Calculated properties

Compound, Symmetry, Functional, Remark, Result
ErCoC, "P4₂/mmc, no. 131", DFT-r2SCAN, doubtful, volume of the conventional unit cell 87.91 Å³; number of atoms in the cell 6
L10 AgSbTe₂, -, r²SCAN+rVV10, -, volume of the conventional unit cell (Z = 1) 110.8 Å³